First-principles data

orthorhombic CsCaGaTe3 in Cmcm | r2SCAN+rVV10 | cell volume V (Z = 4): 890.4 Å³ | volume per atom: 37.10 Å³
triclinic Mo2AlGe3 in P1 | DFT (r2SCAN) | volume of the unit cell: 269.1 Å³ | number of atoms in the cell: 18 | volume per atom: 14.95 Å³
Ca2MnTaO6 in P21/m | r2SCAN+U | unit-cell volume (Z = 2): 235.8 Å³
hexagonal TiMn2GaC2 in P63/mmc | DFT (r2SCAN) | conventional cell volume: 132.1 Å³ | number of atoms in the cell: 12
K2Pb2AsSb in P3m1 | DFT (r2SCAN) | cell volume: 214.9 Å³ | number of formula units Z: 1
tetragonal Rb2BaSrSb2 in P-4m2 | SCAN+rVV10 | volume of the conventional unit cell: 280.5 Å³ | number of formula units Z: 1
orthorhombic MoPt in Pmma | rVV10 | unit-cell volume: 63.44 Å³ | number of formula units Z: 2
orthorhombic Sc2AuS in Cmcm | DFT (PBEsol) | volume of the conventional unit cell: 298.0 Å³ | number of atoms in the cell: 16
monoclinic BaPtAu11 in C2/m | DFT (r2SCAN) | volume of the unit cell: 508.0 Å³ | number of atoms in the cell: 26
trigonal TlZnRhI6 in P312 | hybrid DFT (HSE06) | unit cell volume (Z = 1): 346.6 Å³ | volume per atom: 38.51 Å³
tetragonal Hg2ClI in I4mm | rev-vdW-DF2 | cell volume V: 255.7 Å³ | number of formula units Z: 2
cubic perovskite BaNbO3 in Pm-3m | DFT (r2SCAN) | unit cell volume: 68.95 Å³ | number of atoms in the cell: 5
monoclinic Mg17PtAl11 in Cm | DFT (r2SCAN) | cell volume V: 1121 Å³ | number of atoms in the cell: 58
cubic CeSn3 in Pm-3m | DFT (r2SCAN) | unit-cell volume: 106.3 Å³ | number of atoms in the cell: 4
manganese titanate-II | r2SCAN+U | unit-cell volume (hexagonal axes): 323.4 Å³ | number of atoms in the cell: 30 | volume per atom: 10.78 Å³
chalcopyrite silver aluminum telluride | r2SCAN+rVV10 | unit cell volume (16 atoms): 484.6 Å³
tetragonal Fe2NiB in I-4 | DFT (PBEsol) | cell volume: 292.4 Å³ | number of atoms in the cell: 32 | volume per atom: 9.137 Å³
monoclinic Al4As3Sb in Pm | DFT (PBE) | unit cell volume: 200.3 Å³ | number of formula units Z: 1
orthorhombic Na2Mg3Pb2 in Pmma | DFT (r2SCAN) | unit cell volume: 399.4 Å³ | number of formula units Z: 2 | volume per atom: 28.53 Å³
monoclinic MgGa2Al6 in C2/m | DFT (r2SCAN) | volume of the unit cell: 300.2 Å³ | number of formula units Z: 2
Cs2CuTe2 in C2/m | DFT (PBEsol) | unit cell volume: 370.5 Å³ | number of atoms in the cell: 10
tetragonal PtCu3 in I4/mmm | DFT (r2SCAN) | volume of the conventional unit cell (Z = 4): 200.0 Å³
triclinic W2SeS2Te in P1 | HSE06+D3(BJ) | cell volume V: 228.1 Å³ | number of formula units Z: 2
monoclinic MgTaVO6 in Cm | LDA+U | unit-cell volume: 203.2 Å³ | number of atoms in the cell: 18 | volume per atom: 11.29 Å³